Calculated properties

Al4SiC4 [P63mc]
functional: PBE
unit-cell volume (18 atoms): 205.6 Å³

orthorhombic SrPbGeSe4 [Ama2, #40]
functional: PBEsol
volume of the unit cell (Z = 4): 777.9 Å³

orthorhombic lithium zirconium silicide LiZrSi [Pnma, #62]
functional: PBE
conventional cell volume: 194.0 Å³
number of formula units Z: 4
volume per atom: 16.17 Å³

orthorhombic lead zirconate [Amm2, #38]
functional: PBEsol
conventional cell volume (10 atoms): 144.6 Å³
volume per atom: 14.46 Å³

tetragonal Ca2Pd3AgSn4 intermetallic [P-4m2, #115]
functional: PBEsol
conventional cell volume (Z = 1): 222.5 Å³

MgSiAs2 [Pna21]
functional: PET-OMat-S (machine-learned potential)
unit-cell volume (Z = 4): 387.2 Å³

rhombohedral Zr2Ti3Al intermetallic [R-3m, #166]
functional: BEEF-vdW
unit-cell volume (hexagonal axes): 343.9 Å³
number of atoms in the cell: 18

monoclinic Si6IBr [P2/m, #10]
functional: r2SCAN+D4
cell volume: 389.0 Å³
number of formula units Z: 2
volume per atom: 24.31 Å³

WOCl2 [Immm]
functional: r2SCAN+U+rVV10
unit cell volume: 159.0 Å³
number of formula units Z: 2

orthorhombic magnesium aluminum titanium sulfide MgAlTiS4 [Imma, #74]
functional: r2SCAN
unit cell volume (Z = 4): 546.3 Å³
volume per atom: 19.51 Å³

Cs2NaAlCl6 [Fm-3m]
functional: PBEsol
unit cell volume (40 atoms): 1063 Å³
volume per atom: 26.58 Å³

trigonal strontium gallium arsenide SrGaAs [P3m1, #156]
functional: PET-OMAD-S (machine-learned potential)
volume of the conventional unit cell (3 atoms): 75.21 Å³
volume per atom: 25.07 Å³

K2Os3O8 [C2/m]
functional: r2SCAN
volume of the conventional unit cell: 376.5 Å³
number of formula units Z: 2

orthorhombic potassium molybdenum fluoride KMoF6 [Immm, #71]
functional: r2SCAN+U
cell volume (16 atoms): 372.2 Å³
volume per atom: 23.26 Å³

trigonal CuGa intermetallic [P-3m1, #164]
functional: r2SCAN
unit cell volume (Z = 4): 111.5 Å³

trigonal YZr2Co3Sb2Te [P3m1, #156]
functional: r2SCAN
conventional cell volume: 173.4 Å³
number of atoms in the cell: 9
volume per atom: 19.27 Å³

orthorhombic TiGa2 intermetallic [Cmmm, #65]
functional: r2SCAN
unit cell volume: 185.2 Å³
number of atoms in the cell: 12
volume per atom: 15.43 Å³

Ti2CSn MAX phase
functional: PBEsol
conventional cell volume: 116.3 Å³
number of formula units Z: 2

rhombohedral scandium zirconate [R-3, #148]
functional: SevenNet-0+D3(BJ) (machine-learned potential)
cell volume V (hexagonal axes, 57 atoms): 694.3 Å³

hexagonal LaPd2Zn intermetallic [P63/mmc, #194]
functional: MACE-MPA-0 (machine-learned potential)
volume of the unit cell (8 atoms): 167.0 Å³
volume per atom: 20.87 Å³

orthorhombic iodine monobromide [Cmcm, #63]
functional: HSE06+D3
unit cell volume: 286.2 Å³
number of atoms in the cell: 8

tetragonal palladium tetrafluoride [I41md, #109]
functional: PBEsol
unit cell volume: 255.5 Å³
number of atoms in the cell: 20

C14H18MgO [C2/c]
functional: r2SCAN+rVV10
unit-cell volume (136 atoms): 1138 Å³
volume per atom: 8.370 Å³

trigonal Ga4TeSeS2 [P3m1, #156]
functional: LDA
cell volume V: 188.8 Å³
number of formula units Z: 1